First-principles data

Crystal	Space group	Method	Result
MnCo3	I4/mmm	r2SCAN meta-GGA	unit cell volume 184.2 Å³; number of formula units Z 4
orthorhombic KNbO3	-	r2SCAN meta-GGA	unit cell volume 130.1 Å³; number of atoms in the cell 10
rhombohedral Bi2Se3	-	DFT-LDA	unit cell volume (hexagonal axes) 409.2 Å³; number of atoms in the cell 15
CoPtGeSi	#26	MACE-MPA-0 (machine-learned potential)	unit cell volume (8 atoms) 113.4 Å³
HfTaZr	I4mm	r2SCAN meta-GGA	unit cell volume 125.7 Å³; number of atoms in the cell 6; volume per atom 20.95 Å³
Sc2CoSiGe	#12	DFT (PBEsol)	unit cell volume (20 atoms) 320.0 Å³
AlSi2ON3	#11	r2SCAN meta-GGA	unit cell volume 150.9 Å³; number of atoms in the cell 14
SrCoO2	#152	rigid-ion Morse (force field)	unit cell volume (Z = 3) 187.7 Å³; volume per atom 15.64 Å³
TlLuZnS3	#63	r2SCAN meta-GGA	unit cell volume 575.0 Å³; number of formula units Z 4; volume per atom 23.96 Å³
Li2O2	P42/mnm	r2SCAN meta-GGA	unit cell volume 76.88 Å³; number of atoms in the cell 8; volume per atom 9.610 Å³
alpha-W	-	r2SCAN meta-GGA	unit cell volume (2 atoms) 31.81 Å³
TiPt2S6	#162	rev-vdW-DF2	unit cell volume 174.1 Å³; number of atoms in the cell 9